According to r2SCAN meta-GGA, Ca2Pt3CuGa4 (P-4m2) has a DOS at the Fermi level (SOC included) of 0.46 per eV per atom.